α-Pd3Mg by r2SCAN meta-GGA -> second-order elastic constant C11 170 GPa, second-order elastic constant C12 135 GPa, second-order elastic constant C13 128 GPa, second-order elastic constant C33 171 GPa, second-order elastic constant C44 74.0 GPa, second-order elastic constant C66 69.1 GPa
W2MoNiB3 in Cmcm by r2SCAN meta-GGA -> second-order elastic constant C44 209 GPa, second-order elastic constant C55 240 GPa, second-order elastic constant C66 247 GPa